HSE06+BSE gives cubic Cs2NaCoC6N6 [Fm-3m] (biaxial ε_∥ = +3.6%, (001) plane) a lowest optically allowed excitonic transition energy of 5.552 eV and a real part of the complex refractive index at 589 nm with excitonic effects of 1.608. HSE06+BSE predicts that trigonal RbPtO6I [P312] has a lowest optically allowed excitonic transition energy of 2.783 eV.